Crystal, Space group, Method, Result
monoclinic Mg2 Zr1, #12, DFT-r2SCAN, interband contribution to ε2 at 0.5 eV 60; interband contribution to ε2 at 0.75 eV 47; interband contribution to ε2 at 1 eV 39; interband contribution to ε2 at 1.25 eV 37; interband contribution to ε2 at 1.5 eV 31; interband contribution to ε2 at 2 eV 25
ZrRh5Al4, P4/mmm, DFT-r2SCAN, interband contribution to ε2 at 3 eV 12; interband contribution to ε2 at 5 eV 7.5
hexagonal Al5 Mg3, #194, DFT-r2SCAN, interband contribution to ε2 at 3 eV 7.9; interband contribution to ε2 at 5 eV 1.8
Fe2NbSn, Fm-3m, DFT-r2SCAN, interband contribution to ε2 at 3 eV 24; interband contribution to ε2 at 5 eV 11
tetragonal Cu1 Pt5 Rh4, #123, DFT-r2SCAN, interband contribution to ε2 at 0.5 eV 245; interband contribution to ε2 at 0.75 eV 108; interband contribution to ε2 at 1 eV 62; interband contribution to ε2 at 1.25 eV 43; interband contribution to ε2 at 1.5 eV 36; interband contribution to ε2 at 2 eV 24
Ba2Au17, R-3m, DFT-r2SCAN, interband contribution to ε2 at 3 eV 8.9; interband contribution to ε2 at 5 eV 5.2
orthorhombic Bi1 N1 Ti3, #63, DFT-r2SCAN, interband contribution to ε2 at 3 eV 15; interband contribution to ε2 at 5 eV 9.5
orthorhombic Al16 Pt9 Sr2, #71, DFT-r2SCAN, interband contribution to ε2 at 3 eV 11; interband contribution to ε2 at 5 eV 7.3
trigonal Cr5S6, -, DFT-r2SCAN, interband contribution to ε2 at 3 eV 6.0; interband contribution to ε2 at 5 eV 7.3
rhombohedral Bi1 Ni1 Sn1, #166, r²SCAN+rVV10, interband contribution to ε2 at 0.5 eV 40; interband contribution to ε2 at 0.75 eV 42; interband contribution to ε2 at 1 eV 45; interband contribution to ε2 at 1.25 eV 35; interband contribution to ε2 at 1.5 eV 24; interband contribution to ε2 at 2 eV 20
orthorhombic Ag1 Ba2 Zn1, #38, DFT-r2SCAN, interband contribution to ε2 at 0.5 eV 70; interband contribution to ε2 at 0.75 eV 43; interband contribution to ε2 at 1 eV 27; interband contribution to ε2 at 1.25 eV 23; interband contribution to ε2 at 1.5 eV 18; interband contribution to ε2 at 2 eV 7.0
orthorhombic Ca1 Ga2, #74, DFT-r2SCAN, interband contribution to ε2 at 3 eV 19; interband contribution to ε2 at 5 eV 4.7